First-principles data

Task: estimate the r2SCAN+rVV10 result for Y6SbAs2Se3 (C2/m) (remark: metallic, and in good metals electrons carry most of the heat).
Answer: bulk-to-shear modulus ratio 1.57, compressional wave velocity 5.04 km/s, shear sound velocity 2.95 km/s, mean sound velocity v_m 3.27 km/s, Θ_D 334 K and glass limit of κ_lat 0.71 W/m·K